Computed values

CdLiFrS2 (space group #119) by DFT-HSE06 => calculated band gap 3.00 eV
Y2C electride (space group R-3m), +1.12% shear strain between [11-20] and [0001] by DFT-r2SCAN => density of states within about 0.2 eV of the Fermi level 0.760 states/eV per atom, mean Fermi velocity 2.257 10⁵ m/s, energy relative to the unstrained cell 0.144 meV/atom, shear stress 0.172 GPa
Hf5In2C3 (space group R-3m) by DFT-r2SCAN => shear modulus 111 GPa, Young's modulus 268 GPa, Poisson ratio 0.20, density 11.6 g/cm³, hydrostatic bulk modulus 151 GPa, universal anisotropy index 0.07
Au2GeTe2 (space group #14) by r2SCAN+rVV10 shifted to the HSE06 gap => calculated onset above band gap 0.07 eV, onset of direct absorption at 10 per μm 1.29 eV, direct absorption at 589 nm 40 per μm, efficiency of an ideal solar cell 0.5 μm thick by direct absorption 21.8 %
MnMo3 (space group #65) by DFT-HSE06 (remark: doubtful) => lowest optical phonon at the zone centre (negative if imaginary) 83.30 cm⁻¹
Fe2CdCsCl8 (space group #2) by r2SCAN+U+rVV10 => hole mass (at 2° from the normal to the bc plane) 11 m_e, hole mass (along [011]) 26 m_e
alpha-copper(I) tetrachloroaluminate by DFT-HSE06 => electronic permittivity 2.80, refractive index 1.67, birefringence 0.032, reflectance below the gap 0.063, electronic polarisability 13.2 Å³ per formula unit
InZn2Y (space group #51) by DFT-r2SCAN => volume 20.2 Å³ per atom
HfRhBi (space group F-43m) by DFT-PBEsol => bulk modulus 141 GPa
AuBa4LiO6 (space group #63) by DFT-r2SCAN => energy above hull 0.0 meV/atom, cohesive energy 4.80 eV/atom, density 6.58 g/cm³, formation energy with spin-orbit coupling -2.297 eV/atom
Mn2N3 (space group #36), double counting: following, bands: pbesol, kelvin: 600 by PBEsol+DMFT at 600 K => magnetic ions' share of the states at the poorer edge of the gap by DMFT, taken as 0 if there is no gap or a wide band sets it 0.00 %, mean lasting moment of the Mn atoms by DMFT 1.10 μB
GaY3O6 (space group #146) by PET-OMAD-S (machine-learned potential) => transverse speed of sound in a polycrystal 3.211 km/s, elastic Debye temperature 456.2 K
Ta2Se (space group P4/nmm), +0.8% uniaxial strain along [100] by rVV10 => density of states within about 0.2 eV of the Fermi level 0.697 states/eV per atom, energy relative to the unstrained cell 0.592 meV/atom, uniaxial stress, positive in tension 1.272 GPa
LiP (lithium monophosphide) (space group #14) by DFT-r2SCAN => bulk modulus 42 GPa
PdGeF6 (space group #163), at 300 kelvin by DFT-r2SCAN => lattice thermal conductivity 6.4 W/(m K), isotopically pure lattice thermal conductivity 6.4 W/(m K), lattice thermal conductivity in 100 nm grains 4.0 W/(m K), lattice thermal diffusivity 2.3 mm²/s, isochoric heat capacity 2.77 MJ/(m³ K), heat capacity weighted anharmonic linewidth percent of frequency 2.2
Ga4Ti3 (space group #71), uniaxially strained by +2% along [100] by vdW-DF2 => density of states within about 0.2 eV of the Fermi level 0.567 states/eV per atom